Simulation summary

Formula; Symmetry; System; Theory; Remark; Effective mass of electrons [m₀]
Li3AsO4; P-43n; +1.5% biaxial strain in the (001) plane; PBEsol; -; 0.57
AlPOTeSe2; P1; -; LDA; doubtful; 0.84
C10H18N2O7Zn; P-1; -; r2SCAN+rVV10; -; 5.80
La2ScGaO6; P21/c; -; r2SCAN; -; 4.80
MnTa2S6; P-1; -; r2SCAN+rVV10; -; 1.10
CsAlTe2; C2/c; -; optPBE-vdW; doubtful; 0.81
MgBi2O6; P-31m; -; r2SCAN; -; 0.20
Rb4Pb9; P21/m; -; r2SCAN; -; 0.91
TlHgRuCl6; C2; -; r2SCAN+rVV10; -; 5.30
K6Pd3Br4Cl8; Amm2; -; r2SCAN+rVV10; -; 0.90
W3S2Se4; P3m1; -; rev-vdW-DF2; -; 0.43
LaYAl2O6; Imm2; ε_[100] = -0.8%, uniaxial; PBEsol; -; 0.78